DFT results

Crystal & Space group & Functional & CIELAB lightness & a* value & CIELAB b* & CIE 1976 a,b chroma \\
\hline
Ni3Sn4 & R-3m & DFT-r2SCAN & 79 & 1 & -1 & 2 \\
wilkmanite (Ni3Se4) & C2/m & DFT-r2SCAN & 82 & -1 & 9 & 9 \\
orthorhombic HoIrGe & Pnma & DFT-r2SCAN & 71 & -2 & 1 & 2 \\
tetragonal CaYZnAl & P4mm & DFT-r2SCAN & 79 & 0.00 & -2 & 2 \\
ScZrRuZn & P4mm & DFT-r2SCAN & 78 & -1 & 6 & 6 \\
tetragonal FeRh$_4$Zn$_2$Si & P4/mmm & DFT-r2SCAN & 78 & 1 & -2 & 2 \\
Sc5Pd2Pt5 & C2/m & DFT-r2SCAN & 76 & 3 & 15 & 15 \\
Ba3Pd4Ag2 & C2/m & DFT-r2SCAN & 74 & -1 & 4 & 4 \\
cubic MnCo$_3$ & Fm$\bar{3}$m & DFT-r2SCAN & 83 & 2 & 5 & 5 \\
cubic UCo$_4$Sn & F$\bar{4}$3m & DFT-r2SCAN & 80 & 4 & 3 & 5 \\
monoclinic LaZrTaN$_3$ & P2$_1$/m & DFT-r2SCAN & 65 & 1 & -1 & 1 \\
monoclinic Ca$_4$RuZn & C2/c & DFT-r2SCAN & 83 & -1 & 8 & 8 \\
In3Ga7 & C2/m & DFT-r2SCAN & 95 & 0.00 & 0.00 & 0.00 \\
LaYCuAg & F-43m & DFT-r2SCAN & 69 & 19 & -7 & 21 \\
tetragonal Mg$_2$ZrPt$_5$ & I4/mmm & DFT-r2SCAN & 80 & 0.00 & -5 & 5 \\
RhIr4 & R-3m & DFT-r2SCAN & 90 & 0.00 & -1 & 1 \\
Pa2ZnAl3 & P63/mmc & DFT-r2SCAN & 81 & 2 & 2 & 3 \\
hexagonal Ti$_5$Si & P$\bar{6}$2m & DFT-r2SCAN & 80 & 0.00 & 0.00 & 0.00 \\
Rh5Pd & P4/mmm & DFT-r2SCAN & 92 & 1 & 3 & 3 \\
orthorhombic Ti$_3$SiC & Pnma & DFT-r2SCAN & 74 & -1 & 1 & 1 \\
orthorhombic MgPd$_6$Cu$_5$ & Cmmm & DFT-r2SCAN & 82 & 0.00 & 4 & 4 \\
tetragonal LaMg$_2$In$_2$ & P4/nmm & DFT-r2SCAN & 80 & -1 & 1 & 1 \\
tetragonal Mg$_2$Pd$_2$In & P4/mbm & DFT-r2SCAN & 87 & 2 & 7 & 7 \\
tetragonal CaTi$_4$Ir$_5$ & P4/mmm & DFT-r2SCAN & 77 & 2 & 0.00 & 2 \\
rhombohedral Hf$_2$FeCo$_3$ & R$\bar{3}$m & DFT-r2SCAN & 81 & 0.00 & 1 & 1 \\
cubic ScRhIrZn & F$\bar{4}$3m & DFT-r2SCAN & 78 & -3 & 10 & 11 \\
orthorhombic LaRu$_2$C$_2$ & Fddd & DFT-r2SCAN & 76 & -1 & 4 & 5 \\
orthorhombic Mg$_6$Pd$_5$Sb & Immm & DFT-r2SCAN & 85 & -1 & 3 & 3 \\
tetragonal LaNi$_2$P$_2$ & I4/mmm & DFT-r2SCAN & 71 & 9 & -1 & 9 \\
rhombohedral Ca$_3$Ni$_6$PtC$_2$ & R$\bar{3}$m & DFT-r2SCAN & 77 & -1 & 7 & 7 \\
hexagonal LaRh$_6$Sb$_4$ & P$\bar{6}$m2 & DFT-r2SCAN & 78 & -4 & 8 & 9 \\
La2Ni4GaGe3 & P-4m2 & DFT-r2SCAN & 74 & 2 & 7 & 8 \\